Simulation summary

Compound & Symmetry & Functional & Result \\
\hline
NpPu$_{2}$Cl$_{8}$ & C2/m & r²SCAN+rVV10 & unit cell volume (22 atoms) 558.8 Å³; volume per atom 25.40 Å³ \\
B4N3Sb & P-6m2 & r²SCAN+D3(BJ) & unit cell volume (Z = 1) 102.6 Å³; volume per atom 12.83 Å³ \\
ThSbSe & P4/nmm & rev-vdW-DF2 & unit cell volume (6 atoms) 159.3 Å³ \\
MgOs$_{2}$Si & Fm$\bar{3}$m & DFT (PBEsol) & unit cell volume 212.6 Å³; number of formula units Z 4 \\
CeSn$_{3}$ & Pm$\bar{3}$m & r2SCAN meta-GGA & unit cell volume (Z = 1) 105.4 Å³ \\
Co$_{6}$GeSi & P4/mmm & DFT (PBE) & unit cell volume 88.09 Å³; number of formula units Z 1; volume per atom 11.01 Å³ \\
SnSi6C & P-42m & r2SCAN meta-GGA & unit cell volume (8 atoms) 149.3 Å³; volume per atom 18.67 Å³ \\
Nb3ReS4Se4 & P3m1 & GFN1-xTB (tight binding) & unit cell volume 204.1 Å³; number of formula units Z 1 \\
AgCuHgGeSe4 & Ama2 & DFT (PBEsol) & unit cell volume 784.4 Å³; number of atoms in the cell 32; volume per atom 24.51 Å³ \\
normal spinel magnesium aluminate & - & PET-OMAD-S (machine-learned potential) & unit cell volume (56 atoms) 533.7 Å³ \\
beryllium oxide (BeO) & P6$_{3}$/m & DFT-LDA & unit cell volume 94.87 Å³; number of formula units Z 6 \\
TiCoSi & Pnma & DFT (PBEsol) & unit cell volume 152.3 Å³; number of formula units Z 4 \\